According to MACE-MPA-0 (machine-learned potential), NbAlO4 (C2/c, monoclinic) has a unit cell volume (24 atoms) of 236.7 Å³ and a volume per atom of 9.863 Å³.
At the PBEsol+U+D3 level, 3R-AlCuO2 shows a cell volume (hexagonal axes, 12 atoms) of 118.3 Å³.
According to MACE-MPA-0 (machine-learned potential), ZnIr2Cr (P4/mmm, tetragonal) has a unit-cell volume (4 atoms) of 54.74 Å³ and a volume per atom of 13.69 Å³.
At the HSE06 level, Cu3Ni2Ba (P6/mmm, hexagonal) shows a volume of the unit cell of 96.04 Å³ and a number of formula units Z of 1.
According to PBE, In2NAs (Pmn21) has a cell volume of 173.8 Å³ and a number of formula units Z of 2.
At the r²SCAN+SOC level, Mo2ZnC (R-3m) shows a volume of the unit cell (hexagonal axes) of 159.4 Å³ and a number of formula units Z of 3.
At the r2SCAN level, IrBaGe2P (I4mm, tetragonal) shows a unit cell volume (10 atoms) of 205.2 Å³.
According to LDA, Pt2Ta (Cmcm, orthorhombic) has a cell volume V (12 atoms) of 187.9 Å³.
According to r2SCAN, Sc2W5B7 (Cmcm) has a cell volume (Z = 4) of 604.8 Å³.
At the PBE level, AlB2-type TiB2 (P6/mmm, hexagonal) shows a volume of the unit cell (3 atoms) of 25.65 Å³ and a volume per atom of 8.550 Å³.
According to r2SCAN, PaCr2Tl3S6 (C2/m, monoclinic) has a unit cell volume (24 atoms) of 563.8 Å³ and a volume per atom of 23.49 Å³.
According to r2SCAN, In2La3Ba (Pm, monoclinic) has a conventional cell volume (12 atoms) of 419.9 Å³.